Simulation summary

| formula | space group | method | result |
|---|---|---|---|
| Ca4AuIn | P21/m | DFT (r2SCAN) | ε″ (interband, 3 eV) 4.0; ε″ (interband, 5 eV) 4.4 |
| Ba2Ag2In | C2/m | DFT (r2SCAN) | ε″ (interband, 3 eV) 6.2; ε″ (interband, 5 eV) 3.3 |
| HfRhPdZn | I-4m2 | DFT (r2SCAN) | ε″ (interband, 0.5 eV) 17; ε″ (interband, 0.75 eV) 17; ε″ (interband, 1 eV) 25; ε″ (interband, 1.25 eV) 29; ε″ (interband, 1.5 eV) 23; ε″ (interband, 2 eV) 18 |
| AgGaAl | I4mm | DFT (r2SCAN) | ε″ (interband, 3 eV) 10; ε″ (interband, 5 eV) 2.2 |
| PdCuAuAl | F-43m | DFT (r2SCAN) | ε″ (interband, 0.5 eV) 11; ε″ (interband, 0.75 eV) 3.3; ε″ (interband, 1 eV) 1.6; ε″ (interband, 1.25 eV) 1.0; ε″ (interband, 1.5 eV) 0.76; ε″ (interband, 2 eV) 2.8 |
| CaLaAuSi3 | Fmmm | DFT (r2SCAN) | ε″ (interband, 3 eV) 15; ε″ (interband, 5 eV) 8.0 |
| Ba2Ag4Ga3Sn | P-4m2 | DFT (r2SCAN) | ε″ (interband, 3 eV) 5.7; ε″ (interband, 5 eV) 5.2 |
| ZrPt5Zn4 | P4/mmm | DFT (r2SCAN) | ε″ (interband, 3 eV) 9.9; ε″ (interband, 5 eV) 8.1 |
| Ni2ZnAl | Fm-3m | DFT (r2SCAN) | ε″ (interband, 0.5 eV) 7.0; ε″ (interband, 0.75 eV) 4.3; ε″ (interband, 1 eV) 6.1; ε″ (interband, 1.25 eV) 8.3; ε″ (interband, 1.5 eV) 9.9; ε″ (interband, 2 eV) 9.1 |
| Ag2Au5Zn2In | P4/mbm | DFT (r2SCAN) | ε″ (interband, 0.5 eV) 69; ε″ (interband, 0.75 eV) 54; ε″ (interband, 1 eV) 53; ε″ (interband, 1.25 eV) 38; ε″ (interband, 1.5 eV) 25; ε″ (interband, 2 eV) 13 |
| Y2TaPt4Si3 | P-4m2 | DFT (r2SCAN) | ε″ (interband, 3 eV) 14; ε″ (interband, 5 eV) 9.3 |
| CaNi4Ga4 | P4_2/nmc | DFT (r2SCAN) | ε″ (interband, 3 eV) 11; ε″ (interband, 5 eV) 7.5 |
| Sr2Zn4InSi3 | P-4m2 | DFT (r2SCAN) | ε″ (interband, 3 eV) 23; ε″ (interband, 5 eV) 6.5 |
| FeAgGa | P4/nmm | DFT (r2SCAN) | ε″ (interband, 0.5 eV) 39; ε″ (interband, 0.75 eV) 29; ε″ (interband, 1 eV) 19; ε″ (interband, 1.25 eV) 15; ε″ (interband, 1.5 eV) 13; ε″ (interband, 2 eV) 16 |
| La3Pd2Cu | P4/mmm | DFT (r2SCAN) | ε″ (interband, 3 eV) 9.2; ε″ (interband, 5 eV) 9.3 |
| Pt2SnGe2 | C2/m | DFT (r2SCAN) | ε″ (interband, 0.5 eV) 32; ε″ (interband, 0.75 eV) 29; ε″ (interband, 1 eV) 26; ε″ (interband, 1.25 eV) 24; ε″ (interband, 1.5 eV) 26; ε″ (interband, 2 eV) 21 |
| Y2RuPd | P4/mmm | DFT (r2SCAN) | ε″ (interband, 0.5 eV) 65; ε″ (interband, 0.75 eV) 54; ε″ (interband, 1 eV) 48; ε″ (interband, 1.25 eV) 30; ε″ (interband, 1.5 eV) 19; ε″ (interband, 2 eV) 15 |
| Pd2PtSn4 | R-3m | DFT (r2SCAN) | ε″ (interband, 3 eV) 13; ε″ (interband, 5 eV) 6.7 |
| SrAgAu | Pnma | DFT (r2SCAN) | ε″ (interband, 0.5 eV) 46; ε″ (interband, 0.75 eV) 37; ε″ (interband, 1 eV) 20; ε″ (interband, 1.25 eV) 14; ε″ (interband, 1.5 eV) 14; ε″ (interband, 2 eV) 19 |
| Sc2MnInC | P4/mmm | DFT (r2SCAN) | ε″ (interband, 3 eV) 15; ε″ (interband, 5 eV) 7.3 |
| Ca3Zn11 | Immm | DFT (r2SCAN) | ε″ (interband, 3 eV) 10; ε″ (interband, 5 eV) 4.3 |
| Ir2HfAl | I4/mmm | DFT (r2SCAN) | ε″ (interband, 0.5 eV) 0.68; ε″ (interband, 0.75 eV) 3.5; ε″ (interband, 1 eV) 5.9; ε″ (interband, 1.25 eV) 8.1; ε″ (interband, 1.5 eV) 9.7; ε″ (interband, 2 eV) 11 |
| Pt3AlO8 | R-3m | r2SCAN+rVV10 | ε″ (interband, 3 eV) 1.9; ε″ (interband, 5 eV) 6.1 |
| CuAu5Zn6 | Immm | DFT (r2SCAN) | ε″ (interband, 0.5 eV) 68; ε″ (interband, 0.75 eV) 27; ε″ (interband, 1 eV) 11; ε″ (interband, 1.25 eV) 6.0; ε″ (interband, 1.5 eV) 4.5; ε″ (interband, 2 eV) 9.8 |